Computed values

Ca5Co2Sc2O12 (C2) by r²SCAN+U shifted to the HSE06 gap => direct optical absorption onset E_onset at 1 μm⁻¹ 3.32 eV, computed absorption onset relative to the band gap 0.24 eV, direct optical absorption onset E_onset at 10 μm⁻¹ 3.64 eV, absorption coefficient at 589 nm from direct transitions 0.00 per μm, ideal PCE at 0.5 μm absorber thickness (direct transitions only) 2.2 %
Li2InRhO4 (P2/m) by r²SCAN+D3(BJ)-ATM => hole effective mass (harmonic mean over directions) 2.154 m₀
CaRh3GeSi (P-6m2) by DFT (r2SCAN) => n(Rh 4d) per atom summed over filled states 8.5, normalized first moment of the occupied Rh 4d projected density of states about EF -2.70 eV, n(Ge 4s) per atom summed over filled states 1.4, normalized first moment of the occupied Ge 4s projected density of states about EF -9.53 eV, n(Ge 4p) per atom summed over filled states 2.8, normalized first moment of the occupied Ge 4p projected density of states about EF -3.98 eV
Ca3Fe2(SeO3)6 (R-3c) by r²SCAN+U and HSE06 => high-frequency dielectric constant 3.41, ionic dielectric constant 5.67, refractive index (RI) 1.85, optical anisotropy Δn 0.091, reflectivity below the band gap 0.088, high-frequency polarizability α∞ 43.9 Å³ per formula unit
Na6CdSn2 (C2/m), at p = 2 GPa by DFT (r2SCAN) => distance from Na to its farthest first-shell neighbor 3.779 Å, relative change in volume ΔV/V0 -9.085 %
Sr0.5Ba0.5WO4 (I41/a), random solid solution by hybrid DFT (HSE06) => computed energy gap including spin-orbit interaction 6.17 eV, computed bowing parameter b of the energy gap 0.04 eV
Lu2C (Fd-3m) by r²SCAN+D4 => shear modulus 52 GPa, tensile modulus 128 GPa
TaW2Pd (001) (P4/mmm) by DFT (r2SCAN) => r2SCAN molecular adsorption energy of H2O -0.50 eV
Dy5Tl3 (I4/mcm) by DFT (r2SCAN) => absorptive part ε2 of the interband dielectric function averaged from 800 to 2500 nm 37
La3PtNTe (P21/m) by r²SCAN+rVV10 => mean atomic volume 30.5 Å3/atom
ordered Mg0.75Hg0.25S (Pmn21), aluminum on the magnesium site, 2a position with (x, y, z) = (0, 0.17, 0) by r²SCAN with HSE06 band edges (remark: further charges may be stable) => ZPL for capture of a valence-band hole (initial charge state 0) 2.77 eV, reorganization energy for hole capture by the q = 0 defect 0.84 eV, mean phonon energy ħω for hole capture at q = 0 28 meV, lower bound on the electron–phonon coupling strength (Huang–Rhys S) for hole capture at defect charge 0 29.6, classical NMP hole-capture barrier (initial charge state 0) 1.11 eV, peak emission energy Eem for hole capture at charge 0 (if radiative) 1.93 eV
CaPtCd (Pnma) by DFT (r2SCAN) => mean atomic volume 22.1 Å3/atom
Pb2ZrTiO6 (P4mm), O vacancy, site 4d at 0.26 0.26 0.35, in the growth that favours it most by r²SCAN with HSE06 band edges (remark: further charges may be stable) => energy of formation for net charge +2 with the electron chemical potential at the VBM -3.27 eV, energy of formation for net charge +1 with the electron chemical potential at the VBM -0.35 eV, energy of formation for net charge 0 with the electron chemical potential at the VBM 2.85 eV
MgCdTeS (P3m1) by strained cells' stresses (r²SCAN+rVV10) => P-wave modulus M as provided to AMSET 68 GPa
Co3Pd9Te8 (R32), double counting: fixed, bands: r2scan, kelvin: 600 by r²SCAN+DMFT at 600 K with a fixed double counting => proportion of states on the magnetic ions at the poorer edge of the DMFT band gap, defined as 0 if the gap is absent or set by a broad band 0.00 %
P4/nmm SmSF(001) on P2/c Lu2WO6(100) by r²SCAN+rVV10 => work of separation (WoS) 1.05 J/m2, shortest interatomic distance across the interface 2.37 Å, interface dipole potential step ΔV 0.981 eV